Calculated properties

a dielectric-dependent hybrid + SOC run on BaHf0.5Ge0.5O3/BaSn0.5Ti0.5O3 on Ba0.5Pb0.5Sn0.5Ti0.5O3(001) (remark: this method failed a lab check: barrier for electrons) finished: electron barrier from BaHf₀.₅Ge₀.₅O₃ into BaSn₀.₅Ti₀.₅O₃ = -1.38 eV
HSE06 + SOC run on AlAs/In₀.₅₆₂₅Al₀.₀₆₂₅Ga₀.₃₇₅P heterojunction, pseudomorphic on GaAs(001) finished: electron barrier from AlAs into In₀.₅₆₂₅Al₀.₀₆₂₅Ga₀.₃₇₅P = -0.00124 eV, hole barrier from AlAs into In₀.₅₆₂₅Al₀.₀₆₂₅Ga₀.₃₇₅P = -0.0583 eV, calculated band gap Eg of AlAs = 1.97 eV, calculated band gap Eg of In₀.₅₆₂₅Al₀.₀₆₂₅Ga₀.₃₇₅P = 1.91 eV
HSE06 + SOC run on Cd₀.₄₃₇₅Mg₀.₅₆₂₅S₀.₉₃₇₅Se₀.₀₆₂₅/ZnCdSe (50% Zn) heterojunction, pseudomorphic on InP(110) finished: electron barrier from Cd₀.₄₃₇₅Mg₀.₅₆₂₅S₀.₉₃₇₅Se₀.₀₆₂₅ into Zn₀.₅Cd₀.₅Se = -0.360 eV, hole barrier from Cd₀.₄₃₇₅Mg₀.₅₆₂₅S₀.₉₃₇₅Se₀.₀₆₂₅ into Zn₀.₅Cd₀.₅Se = -0.831 eV, calculated band gap Eg of Cd₀.₄₃₇₅Mg₀.₅₆₂₅S₀.₉₃₇₅Se₀.₀₆₂₅ = 2.94 eV, calculated band gap Eg of Zn₀.₅Cd₀.₅Se = 1.75 eV
HSE06 + SOC run on AlGaAs (31.25% Al)/AlAsP (62.5% P) heterojunction, pseudomorphic on Al₀.₃₁₂₅Ga₀.₆₈₇₅As(001) finished: electron barrier from Al₀.₃₁₂₅Ga₀.₆₈₇₅As into AlAs₀.₃₇₅P₀.₆₂₅ = -0.425 eV, hole barrier from Al₀.₃₁₂₅Ga₀.₆₈₇₅As into AlAs₀.₃₇₅P₀.₆₂₅ = 0.598 eV, calculated band gap Eg of Al₀.₃₁₂₅Ga₀.₆₈₇₅As = 1.713 eV, calculated band gap Eg of AlAs₀.₃₇₅P₀.₆₂₅ = 1.886 eV